Calculated properties

BaRh₂Sn₃ in #63; DFT-r2SCAN; worst-axis resistivity scaling figure of merit ρ0 × λ 31.3 ×10⁻¹⁶ Ω m²
Y₂Pd₃Al₅ in #36; DFT-r2SCAN; worst-axis resistivity scaling figure of merit ρ0 × λ 78.2 ×10⁻¹⁶ Ω m²
Sc₂ZrCu₉ in #166; DFT-r2SCAN; worst-axis resistivity scaling figure of merit ρ0 × λ 13.2 ×10⁻¹⁶ Ω m²
CuAgZn in #44; DFT-r2SCAN; worst-axis resistivity scaling figure of merit ρ0 × λ 9.68 ×10⁻¹⁶ Ω m²
YZrSi₂ in #26; DFT-r2SCAN; worst-axis resistivity scaling figure of merit ρ0 × λ 42.1 ×10⁻¹⁶ Ω m²
Ba₂Ga in #139; r2SCAN+rVV10; worst-axis resistivity scaling figure of merit ρ0 × λ 51.7 ×10⁻¹⁶ Ω m²; current spin polarization -5 %
Cu₄Au₃In in #51; DFT-r2SCAN; worst-axis resistivity scaling figure of merit ρ0 × λ 11.6 ×10⁻¹⁶ Ω m²
Ta₁₄NbSn in #65; DFT-r2SCAN; worst-axis resistivity scaling figure of merit ρ0 × λ 14.8 ×10⁻¹⁶ Ω m²
Y3Ir2In3 in P-62m; DFT-r2SCAN; worst-axis resistivity scaling figure of merit ρ0 × λ 21.3 ×10⁻¹⁶ Ω m²
Ti₃Se₂ in #139; r2SCAN+rVV10; worst-axis resistivity scaling figure of merit ρ0 × λ 347 ×10⁻¹⁶ Ω m²
MgTiZnIn in #47; DFT-r2SCAN; worst-axis resistivity scaling figure of merit ρ0 × λ 39.8 ×10⁻¹⁶ Ω m²
Sr₂Ca₂Cu₃GaO₉ in #46; DFT-r2SCAN; worst-axis resistivity scaling figure of merit ρ0 × λ 963 ×10⁻¹⁶ Ω m²
VAgGa in #129; DFT-r2SCAN; worst-axis resistivity scaling figure of merit ρ0 × λ 420 ×10⁻¹⁶ Ω m²
Ca2PdAu3 in Pmm2; DFT-r2SCAN; worst-axis resistivity scaling figure of merit ρ0 × λ 22.7 ×10⁻¹⁶ Ω m²
MgIr₂Si₂ in #139; DFT-r2SCAN; worst-axis resistivity scaling figure of merit ρ0 × λ 18.3 ×10⁻¹⁶ Ω m²
Ca2IrPt3Si4 in P-4m2; DFT-r2SCAN; worst-axis resistivity scaling figure of merit ρ0 × λ 111 ×10⁻¹⁶ Ω m²